First-principles data

Fe2VSi (space group Fm-3m) (element: Fe) was studied in r2SCAN, calibrated, where its Mössbauer isomer shift (IS) of iron-57 equals 0.09 mm/s.